r2SCAN shifted to the HSE06 gap predicts that tetragonal zinc diarsenide [P4_32_12] has a n(E ⊥ c) at 589 nm of 4.03 and a c-axis refractive index at 589 nm of 3.75. r2SCAN+rVV10 shifted to the HSE06 gap predicts that trigonal La2H2ICl3 [P3m1] has a n(E ⊥ c) at 589 nm of 2.11 and a c-axis refractive index at 589 nm of 2.00. r2SCAN+U shifted to the HSE06 gap gives monoclinic MoAcBa2O6 [P2_1/c] a refractive index n for 589 nm light polarised normal to (001) of 1.63, an index of refraction along a at a wavelength of 589 nm of 1.99 and a RI at 589 nm (along b) of 2.00. r2SCAN+U+rVV10 shifted to the HSE06 gap gives RbCaCoCl5 [C2/c] a real part of the refractive index at 589 nm with the electric field 11° off the a axis of 1.64, a RI at 589 nm (along b) of 1.66 and a refractive index n for 589 nm light polarised at 12° to the c axis of 1.67. r2SCAN shifted to the HSE06 gap predicts that monoclinic RuEuCa2O6 [Pc] has a RI at 589 nm (along b) of 2.46, a real part of the refractive index at 589 nm with the electric field 47° off the a axis of 2.47 and a refractive index n for 589 nm light polarised at 12° to the c axis of 2.62. r2SCAN shifted to the HSE06 gap+SOC gives BiAlTeO6 [P312] a n(E ⊥ c) at 589 nm of 2.11 and a c-axis refractive index at 589 nm of 2.15. r2SCAN+rVV10 shifted to the HSE06 gap gives monoclinic MnSbSe2Cl [C2/m] a refractive index n for 589 nm light polarised at 27° to the c axis of 2.93, a real part of the refractive index at 589 nm with the electric field 25° off the a axis of 3.74 and a RI at 589 nm (along b) of 3.78. r2SCAN+U shifted to the HSE06 gap gives LiFeSiO4 [Pc] a RI at 589 nm (along b) of 1.71, a real part of the refractive index at 589 nm with the electric field 4° off the a axis of 1.77 and an index of refraction at 589 nm almost perpendicular to the ab-plane of 1.79. r2SCAN shifted to the HSE06 gap gives orthorhombic VCa3N3 [Cmcm] an index of refraction along a at a wavelength of 589 nm of 2.66, a RI at 589 nm (along b) of 2.52 and a c-axis refractive index at 589 nm of 3.51. r2SCAN+rVV10 shifted to the HSE06 gap gives orthorhombic Na2FrBS3 [Pmmn] an index of refraction along a at a wavelength of 589 nm of 2.06, a RI at 589 nm (along b) of 1.86 and a c-axis refractive index at 589 nm of 2.07. r2SCAN+U shifted to the HSE06 gap predicts that WP4O12 [C2/m] has a RI at 589 nm (along b) of 1.59, a refractive index n for 589 nm light polarised at 36° to the c axis of 1.59 and a real part of the refractive index at 589 nm with the electric field 22° off the a axis of 1.72. r2SCAN+U shifted to the HSE06 gap predicts that triclinic MnAgHF6 [P1] has a real part of the refractive index at 589 nm with the electric field 42° off the a axis of 2.28, a refractive index n for 589 nm light polarised at 26° to the c axis of 1.87 and a real part of the refractive index at 589 nm with the electric field 34° off the b axis of 2.91. r2SCAN+U shifted to the HSE06 gap predicts that CsMnPO3F3 [C2221] has an index of refraction along a at a wavelength of 589 nm of 1.65, a RI at 589 nm (along b) of 1.61 and a c-axis refractive index at 589 nm of 1.61. r2SCAN+rVV10 shifted to the HSE06 gap predicts that TbHoNCl3 [C2/m] has a real part of the refractive index at 589 nm with the electric field 25° off the a axis of 2.01, a RI at 589 nm (along b) of 2.07 and a refractive index n for 589 nm light polarised at 54° to the c axis of 2.08. r2SCAN shifted to the HSE06 gap predicts that triclinic K2U3O20I4 [P-1] has an index of refraction at 589 nm almost perpendicular to the ab-plane of 1.85, a real part of the refractive index at 589 nm with the electric field 37° off the b axis of 1.99 and a real part of the refractive index at 589 nm with the electric field 38° off the a axis of 2.00. r2SCAN+rVV10 shifted to the HSE06 gap gives rhombohedral AuGdS2 [R-3m] a n(E ⊥ c) at 589 nm of 2.42 and a c-axis refractive index at 589 nm of 2.76. r2SCAN+rVV10 shifted to the HSE06 gap gives rhombohedral SrBaPI [R3m] a n(E ⊥ c) at 589 nm of 2.72 and a c-axis refractive index at 589 nm of 2.61. r2SCAN+rVV10 shifted to the HSE06 gap gives triclinic AsTeSe2 [P1] a real part of the refractive index at 589 nm with the electric field 4° off the a axis of 3.18, a refractive index n for 589 nm light polarised at 39° to the c axis of 3.58 and a real part of the refractive index at 589 nm with the electric field 41° off the b axis of 3.96. r2SCAN shifted to the HSE06 gap gives ScTaCo2Sb2 [Pmn21] an index of refraction along a at a wavelength of 589 nm of 5.54, a RI at 589 nm (along b) of 5.73 and a c-axis refractive index at 589 nm of 5.45. r2SCAN+rVV10 shifted to the HSE06 gap predicts that triclinic C22H26Br2CuN2O4 [P-1] has a refractive index n for 589 nm light polarised at 43° to the c axis of 1.54, a real part of the refractive index at 589 nm with the electric field 9° off the b axis of 1.87 and a real part of the refractive index at 589 nm with the electric field 43° off the a axis of 2.00. r2SCAN+rVV10 shifted to the HSE06 gap predicts that monoclinic C4H5AgN2 [P2_1/c] has a real part of the refractive index at 589 nm with the electric field 14° off the a axis of 1.78, a RI at 589 nm (along b) of 1.90 and a refractive index n for 589 nm light polarised at 18° to the c axis of 1.98. r2SCAN shifted to the HSE06 gap+SOC predicts that BiInF6 [R-3] has a n(E ⊥ c) at 589 nm of 1.62 and a c-axis refractive index at 589 nm of 1.63. r2SCAN+U shifted to the HSE06 gap gives distorted trirutile Ta2CrO6 a RI at 589 nm (along b) of 1.00, an index of refraction along a at a wavelength of 589 nm of 1.06 and a refractive index n for 589 nm light polarised normal to (001) of 2.67. r2SCAN shifted to the HSE06 gap predicts that monoclinic CrBaTeO6 [C2] has a refractive index n for 589 nm light polarised at 24° to the c axis of 1.88, a real part of the refractive index at 589 nm with the electric field 12° off the b axis of 1.99 and a real part of the refractive index at 589 nm with the electric field 28° off the a axis of 2.04.